- Al2 Mn1 Ni3 (space group P-3m1): r2SCAN unit-cell volume 71.28 Å³, number of formula units Z 1
- Ba2 Rh3 Sn5 (space group Ibam): r2SCAN unit cell volume 977.2 Å³, number of atoms in the cell 40
- K3 Mn2 O8 (space group R-3m): r2SCAN+U volume of the unit cell (hexagonal axes, Z = 3) 600.6 Å³
- ordered TaNiGe0.5Si0.5 (space group Pmc2_1): MACE-MPA-0 (machine-learned potential) unit cell volume (12 atoms) 165.8 Å³
- Mo1 N3 Y1 (space group P2_1/m): PBEsol volume of the conventional unit cell (Z = 2) 151.0 Å³
- Al1 C1 Hf3 (space group Cmcm): PBEsol unit cell volume 339.5 Å³, number of formula units Z 4
- B2NP (space group P3m1): PBEsol cell volume V (Z = 1) 34.76 Å³
- Cd7 S3 Se2 Te2 (space group Imm2): SevenNet-l3i5 (machine-learned potential) cell volume V (Z = 2) 835.7 Å³
- Ge1 Hg1 Se1 (space group P3m1): LDA cell volume V 66.49 Å³, number of atoms in the cell 3
- Eu1 Mg2 N2 (space group P-3m1): r2SCAN unit cell volume 69.40 Å³, number of atoms in the cell 5
- S4 Sc2 Sr1 (space group I422): r2SCAN+D3(BJ)-ATM unit cell volume (14 atoms) 359.0 Å³
- Hf1 Lu2 O6 Sr1 (space group R-3): HSE06 unit-cell volume (hexagonal axes, 30 atoms) 449.1 Å³